{"compound": "P2/c YTaO4 (11-1) covered by I4/mmm Ba2HfS4 (001)", "method": "r²SCAN+rVV10", "separation work [J/m^2]": 0.61, "minimum distance across the interface d_min [Å]": 2.63, "interface dipole Δ [eV]": -1.27}
{"compound": "I-42d CuGaTe2 (110) covered by Pm-3n V3Sb (110)", "method": "r²SCAN+rVV10", "remark": "this method failed a lab check: work of separation", "separation work [J/m^2]": 3.22}
{"compound": "P-31m SrSb2O6 (10-11) covered by Pnnm FeP2 (010)", "method": "r²SCAN+rVV10", "separation work [J/m^2]": 0.87, "minimum distance across the interface d_min [Å]": 1.55, "interface dipole Δ [eV]": 0.92}
{"compound": "Al (111)–Al2O3 (01−12) (corundum type) interface", "method": "r²SCAN+rVV10", "remark": "this method failed a lab check: a work of adhesion's change between two substrates", "ideal work of separation (W_sep) [J/m^2]": 1.24, "W_adh (upper limit 2 × metal surface energy) [J/m^2]": 1.24, "equilibrium contact angle [degrees]": 78.2, "lab value": "Al on Al2O3 (α): work of adhesion 0.9 J/m² (single crystal, liquid metal, approximate value)"}
{"compound": "I4/mcm Nb5Si3 (101) covered by P-62m TaN (10-10)", "method": "r²SCAN+rVV10", "separation work [J/m^2]": 4.95, "minimum distance across the interface d_min [Å]": 2.12, "Φ(film) − Φ(substrate) [eV]": -0.12}
{"compound": "Fm-3m NaBr (100) covered by P4/nmm LaOBr (001), fit 2", "method": "r²SCAN+rVV10", "separation work [J/m^2]": 0.161, "minimum distance across the interface d_min [Å]": 3.46, "interface dipole Δ [eV]": -0.0567}
{"compound": "TiN (001)–rhombohedral perovskite-structured LaAlO3 (11−20) interface", "method": "r²SCAN+rVV10", "remark": "this method failed a lab check: a work of adhesion's change between two substrates", "ideal work of separation (W_sep) [J/m^2]": 1.14, "W_adh (upper limit 2 × metal surface energy) [J/m^2]": 1.14, "equilibrium contact angle [degrees]": 111}
{"compound": "Fd-3m SrPd2 (111) covered by P-6m2 WN (0001)", "method": "r²SCAN+rVV10", "separation work [J/m^2]": 3.18, "minimum distance across the interface d_min [Å]": 2.37, "Φ(film) − Φ(substrate) [eV]": 4.41}
{"compound": "Fd-3m MgAl2O4 (110) covered by Pm-3m SrZrO3 (110)", "method": "r²SCAN+rVV10", "separation work [J/m^2]": 2.82, "minimum distance across the interface d_min [Å]": 1.80, "interface dipole Δ [eV]": -0.254}
{"compound": "Ru (0001)–C40-structured TaSi2 (11−21) interface", "method": "r²SCAN+rVV10", "remark": "this method failed its lab check", "ideal work of separation (W_sep) [J/m^2]": 5.23, "W_adh (upper limit 2 × metal surface energy) [J/m^2]": 5.23, "equilibrium contact angle [degrees]": 52}
{"compound": "P4/nmm Bi2OS2 (001) covered by I41/amd TiO2 (112)", "method": "r²SCAN+rVV10", "separation work [J/m^2]": 0.515, "minimum distance across the interface d_min [Å]": 2.40, "interface dipole Δ [eV]": 1.06}
{"compound": "Y(0001) on Ti2N(111) (anti-rutile structure)", "method": "r²SCAN+rVV10", "ideal work of separation (W_sep) [J/m^2]": 2.35, "W_adh (upper limit 2 × metal surface energy) [J/m^2]": 2.35, "equilibrium contact angle [degrees]": 18.6, "equilibrium interfacial distance d0 [Å]": 2.32}
{"compound": "Pm-3m CsCl (110) covered by P6322 Ni3N (0001)", "method": "r²SCAN+rVV10", "remark": "this method failed a lab check: work of separation", "separation work [J/m^2]": 0.56}
{"compound": "I-42d CuGaSe2 (110) covered by Pm-3m Rb3AuO (110)", "method": "r²SCAN+rVV10", "separation work [J/m^2]": 0.388, "minimum distance across the interface d_min [Å]": 3.41}
{"compound": "NiAl(110) on C(0001) (graphite structure)", "method": "r²SCAN+rVV10", "remark": "this method failed its lab check", "ideal work of separation (W_sep) [J/m^2]": 0.37, "W_adh (upper limit 2 × metal surface energy) [J/m^2]": 0.37, "equilibrium contact angle [degrees]": 144}
{"compound": "Fm-3m YP (100) covered by Fm-3m NbN (100)", "method": "r²SCAN+rVV10", "separation work [J/m^2]": 1.35, "minimum distance across the interface d_min [Å]": 2.44, "Φ(film) − Φ(substrate) [eV]": -0.979}